We ran DFT (r2SCAN) on Lu3O4F [C2, no. 5] and found that its total magnetic moment is 0.00 μB/formula unit.

We ran DFT (r2SCAN) on PoOS [P4/nmm, no. 129] and found that its total magnetic moment is 0.00 μB/formula unit.

When layered hexagonal MoMgN2 is calculated with hybrid DFT (HSE06), the total magnetic moment is 0.00 μB/formula unit.

We ran DFT (r2SCAN) on Zn2La3Ge2 [Immm, no. 71] and found that its total magnetic moment is 0.00 μB/formula unit.

We ran r²SCAN+rVV10 on SnThF8 [Pmm2, no. 25] and found that its total magnetic moment is 0.00 μB/formula unit.

When Nb2N3 [Pnma, no. 62] is calculated with DFT-PBE, the total magnetic moment is 0.00 μB/formula unit.

We ran r²SCAN+rVV10 on MoTcCl7 [P1] and found that its total magnetic moment is 0.00 μB/formula unit.

We ran r²SCAN+U on SrCoO2F [P4/nmm] (remark: the magnetic order is undecided) and found that its total magnetic moment is 0.00 μB/formula unit.

We ran optB86b-vdW on Ni2RuCoSi2 [Pmn21, no. 31] (remark: another spin order may be lower) and found that its total magnetic moment is 1.03 μB/formula unit.

We ran HSEsol on defect chalcopyrite Ga2CdTe4 and found that its total magnetic moment is 0.00 μB/formula unit.

We ran r²SCAN+rVV10 on Cu2HgZn2 [I4/mmm] and found that its total magnetic moment is 0.00 μB/formula unit.

We ran DFT (r2SCAN) on IrCo6CrAs24 [P-1, no. 2] (remark: the magnetic order is undecided) and found that its total magnetic moment is 0.00 μB/formula unit.